| compound | symmetry | theory | magnetic moment [μB per formula unit] |
|---|---|---|---|
| ZnNiP2S6 | C2 | r2SCAN+rVV10 | 0.00 |